Computed values

compound, space group, functional, result
AgCu2SbSe4, I-42m, SevenNet-l3i5 (machine-learned potential), unit cell volume (16 atoms) 399.0 Å³
inverse Heusler Fe2CoSi, F-43m, revPBE, unit-cell volume 178.9 Å³; number of atoms in the cell 16; volume per atom 11.18 Å³
Ba2Cu2PuSe5, C2/m, r2SCAN+rVV10, unit cell volume 513.2 Å³; number of atoms in the cell 20
ordered In0.25Al0.75N, Cm, PBEsol, cell volume 186.1 Å³; number of atoms in the cell 16
B2SbP, P-4m2, PET-OMAD-S+D3(BJ) (machine-learned potential), conventional cell volume 56.08 Å³; number of atoms in the cell 4
K3AuO, Pm-3m, PBEsol, unit cell volume 141.0 Å³; number of formula units Z 1; volume per atom 28.20 Å³
TlBiF6, R-3, r2SCAN, "volume of the unit cell (hexagonal axes, Z = 3) 391.1 Å³"
V4Mn2Al3C3, C2/c, r2SCAN, unit-cell volume 563.0 Å³; number of formula units Z 4
Cu5Ni2O7, C2/m, r2SCAN, unit cell volume 275.2 Å³; number of formula units Z 2
NaHSe, R3m, PET-OMAD-S (machine-learned potential), cell volume V (hexagonal axes) 169.0 Å³; number of atoms in the cell 9
MnAu8Ga2, P-1, r2SCAN, unit cell volume (Z = 1) 193.2 Å³
ZrOTe, F-43m, MACE-MPA-0 (machine-learned potential), cell volume V 269.9 Å³; number of atoms in the cell 12
CsCoO2, Cc, r2SCAN, unit cell volume 572.2 Å³; number of formula units Z 8
HfGeN2O, Cc, PBE, unit cell volume 349.4 Å³; number of atoms in the cell 20
ordered Cu3VS2Te0.5Se1.5, Cm, SevenNet-0+D3(BJ) (machine-learned potential), unit cell volume (32 atoms) 641.2 Å³; volume per atom 20.04 Å³
Rb3Cu3Sb2, R-3m, HSE06, volume of the conventional unit cell (hexagonal axes) 772.3 Å³; number of formula units Z 3; volume per atom 32.18 Å³